First-principles data

crystal  symmetry  theory  result
LiH  R3m, no. 160  PBE  conventional cell volume (hexagonal axes, Z = 15) 292.8 Å³
NiAgY2O5  Immm, no. 71  r2SCAN+U  conventional cell volume (Z = 2) 244.4 Å³; volume per atom 13.58 Å³
CuHg2InTeS3  P1  LDA  conventional cell volume 194.8 Å³; number of formula units Z 1; volume per atom 24.35 Å³
Pd2GeSi  Pmn21, no. 31  PBE  conventional cell volume 126.5 Å³; number of formula units Z 2
SnHfO4  P21/c, no. 14  PBEsol  conventional cell volume 148.3 Å³; number of atoms in the cell 12
CoGe2  Fm-3m  r2SCAN  conventional cell volume 175.7 Å³; number of atoms in the cell 12
Ag2SiS3  Cc, no. 9  r2SCAN  conventional cell volume (Z = 4) 508.6 Å³; volume per atom 21.19 Å³
Sn  Ia-3, no. 206  PBEsol  conventional cell volume (16 atoms) 532.3 Å³